DFT results

Task: estimate the r2SCAN+U+rVV10 result for nickel gallium chloride (NiGa₂Cl₈) (C2/c) (T/K = 300).
Answer: intragranular κ_lat along the a axis (grain size 100 nm) 0.87 W/m-K, b-axis κ_ph within one 100 nm crystallite 0.46 W/m-K and grain-interior phonon thermal conductivity parallel to c at 100 nm grain size 1.5 W/m-K

Q: What does r2SCAN with HSE06 band edges give for Ca-site La in calcium titanium oxide (Ca₂Ti₃O₈) (C2/m) (under the most favorable growth conditions for the defect) (remark: further charges may be stable)?
A: The E_form (E_F at midgap) is -1.39 eV.